According to r2SCAN, Co3FeS4 (space group P-43m) has a Pugh's ductility index (B/G) of 1.51, a vl of 4.52 km/s, a transverse elastic wave velocity vt of 2.68 km/s, an average acoustic velocity of 2.97 km/s, a θ_Debye of 336 K and a minimum lattice thermal conductivity κ_min of 0.80 W m-1 K-1.